We ran r2SCAN+rVV10 on La4As3Se [Pmmm, No. 47] and found that its ⟨V_Bader⟩(La) is 23.1 Å3, its ⟨V_Bader⟩(As) is 35.5 Å3 and its ⟨V_Bader⟩(Se) is 33.8 Å3.
We ran r2SCAN on Pt5GeSb [P4/mmm, No. 123] and found that its ⟨V_Bader⟩(Pt) is 18.0 Å3, its ⟨V_Bader⟩(Ge) is 10.8 Å3 and its ⟨V_Bader⟩(Sb) is 15.4 Å3.
When C4H6N4O7 [P-1, No. 2] is calculated with r2SCAN+rVV10, the ⟨V_Bader⟩(C) is 6.6 Å3, the ⟨V_Bader⟩(H) is 4.5 Å3, the ⟨V_Bader⟩(O) is 14.9 Å3 and the ⟨V_Bader⟩(N) is 8.5 Å3.
When CaAg2Al2 [P4/nmm, No. 129] is calculated with r2SCAN, the ⟨V_Bader⟩(Ca) is 14.8 Å3, the ⟨V_Bader⟩(Ag) is 29.9 Å3 and the ⟨V_Bader⟩(Al) is 14.3 Å3.
We ran r2SCAN on EuHgSn [P63mc] and found that its ⟨V_Bader⟩(Eu) is 21.6 Å3, its ⟨V_Bader⟩(Hg) is 29.9 Å3 and its ⟨V_Bader⟩(Sn) is 31.4 Å3.
When Ta3SBr7 [Cm, No. 8] is calculated with r2SCAN+rVV10, the ⟨V_Bader⟩(Ta) is 14.0 Å3, the ⟨V_Bader⟩(S) is 25.2 Å3 and the ⟨V_Bader⟩(Br) is 29.7 Å3.
We ran r2SCAN on Ti4TaIn [C2/m] and found that its ⟨V_Bader⟩(Ti) is 14.2 Å3, its ⟨V_Bader⟩(Ta) is 25.6 Å3 and its ⟨V_Bader⟩(In) is 25.3 Å3.
When BiPd2O4 [I4_1/a, No. 88] is calculated with r2SCAN, the ⟨V_Bader⟩(Bi) is 15.8 Å3, the ⟨V_Bader⟩(Pd) is 13.8 Å3 and the ⟨V_Bader⟩(O) is 10.9 Å3.
We ran r2SCAN on Fe2Rh7Pt2 [P-1, No. 2] and found that its ⟨V_Bader⟩(Fe) is 9.9 Å3, its ⟨V_Bader⟩(Rh) is 14.2 Å3 and its ⟨V_Bader⟩(Pt) is 16.4 Å3.
When Cs2NaGeSb2 [Ibam, No. 72] is calculated with r2SCAN+rVV10, the ⟨V_Bader⟩(Cs) is 42.9 Å3, the ⟨V_Bader⟩(Na) is 10.7 Å3, the ⟨V_Bader⟩(Ge) is 24.2 Å3 and the ⟨V_Bader⟩(Sb) is 51.0 Å3.
We ran r2SCAN on ZrCo4Pd [F-43m, No. 216] and found that its ⟨V_Bader⟩(Zr) is 12.7 Å3, its ⟨V_Bader⟩(Co) is 12.2 Å3 and its ⟨V_Bader⟩(Pd) is 17.4 Å3.
We ran r2SCAN on SrY4S5 [C2/m, No. 12] and found that its ⟨V_Bader⟩(Sr) is 17.4 Å3, its ⟨V_Bader⟩(Y) is 15.6 Å3 and its ⟨V_Bader⟩(S) is 28.3 Å3.
When FeInF6 [R-3] is calculated with r2SCAN+U, the ⟨V_Bader⟩(Fe) is 7.2 Å3, the ⟨V_Bader⟩(In) is 11.1 Å3 and the ⟨V_Bader⟩(F) is 15.1 Å3.
When ScCoPdIn [F-43m, No. 216] is calculated with r2SCAN, the ⟨V_Bader⟩(Sc) is 10.5 Å3, the ⟨V_Bader⟩(Co) is 16.3 Å3, the ⟨V_Bader⟩(Pd) is 21.1 Å3 and the ⟨V_Bader⟩(In) is 18.4 Å3.
We ran r2SCAN on Ca3InAs2N [Immm, No. 71] and found that its ⟨V_Bader⟩(Ca) is 13.9 Å3, its ⟨V_Bader⟩(In) is 17.8 Å3, its ⟨V_Bader⟩(As) is 40.0 Å3 and its ⟨V_Bader⟩(N) is 14.8 Å3.
We ran r2SCAN on Mg3PtGa [P2_1/c, No. 14] and found that its ⟨V_Bader⟩(Mg) is 7.1 Å3, its ⟨V_Bader⟩(Pt) is 40.3 Å3 and its ⟨V_Bader⟩(Ga) is 32.5 Å3.